{"compound": "paralstonite Ba0.5Ca0.5CO3", "system": "H in an interstitial position", "method": "r2SCAN with HSE06 band edges", "transition level (1−/1+) above E_v [eV]": 3.43, "transition level (1−/1+) below E_c [eV]": 2.67}
{"compound": "CaZrH6", "space_group": "Fm-3m", "method": "HSE06 hybrid DFT", "density ρ [g/cm3]": 1.586, "average nearest-neighbor distance [Å]": 1.986, "length of lattice vector a [Å]": 8.316, "mean H-site bond distance (CN = 2) [Å]": 2.079}
{"compound": "ScCu3Ge2", "space_group": "C2/m", "method": "r2SCAN meta-GGA", "N(E_F) [per eV per atom]": 0.28}
{"compound": "Rb4NaLu3Ta2O12", "space_group": "P2", "method": "r2SCANh, of the electrons alone, at long wavelengths", "optical birefringence": 0.153, "index of refraction (n)": 1.772}
{"compound": "Cs2SbCl7", "space_group": "Fm-3m", "method": "HSE06 hybrid DFT", "calculated minimum direct energy gap [eV]": 1.81, "calculated E_g (with SOC) [eV]": 1.33, "calculated E_g^dir (with SOC) [eV]": 1.81}
{"compound": "Hf2PSe2", "space_group": "R-3m", "system": "sheet, 2 layers", "method": "rVV10", "remark": "doubtful", "electron work function [eV]": 5.2}
{"compound": "ScZrTe4", "space_group": "P2/m", "method": "r2SCAN+rVV10", "mean imaginary dielectric constant ε₂ due to interband transitions at wavelengths of 800 to 2500 nm": 9.7}
{"compound": "LiNiCl4", "space_group": "P-1", "method": "r2SCAN + SOC", "orbital contribution to the Ni magnetic moment with spins oriented along [1 −0.17 0.40] [μB]": 0.025, "orbital contribution to the Ni magnetic moment with spins oriented along [1 0.30 −0.72] [μB]": 0.058}
{"compound": "SrCuGa3", "space_group": "Cmcm", "method": "r2SCAN meta-GGA", "average Bader volume per Sr atom [Å^3]": 18.6, "average Bader volume per Cu atom [Å^3]": 18.3, "average Bader volume per Ga atom [Å^3]": 20.4}
{"compound": "SrNi3Ga2", "space_group": "P6/mmm", "method": "r2SCAN meta-GGA", "V_zz(Sr) [×10²¹ V/m²]": 5.40, "(V_xx − V_yy)/V_zz at the Sr site": 0.00, "absolute value of eQV_zz/h at the strontium nucleus [MHz]": 39.9, "maximum strontium nuclear quadrupole resonance (NQR) frequency [MHz]": 6.64, "V_zz(Ni) [×10²¹ V/m²]": 0.17, "(V_xx − V_yy)/V_zz at the Ni site": 0.11}
{"compound": "NiPtGa6", "space_group": "C2/m", "method": "r2SCAN meta-GGA", "average QTAIM charge of Ni [e]": -0.56, "average QTAIM charge of Pt [e]": -1.27, "average QTAIM charge of Ga [e]": 0.31}
{"compound": "Zr3Mn4Si4", "space_group": "Immm", "method": "r2SCAN meta-GGA", "d_NN(Mn–Si) [Å]": 2.41, "d_NN(Zr–Si) [Å]": 2.82}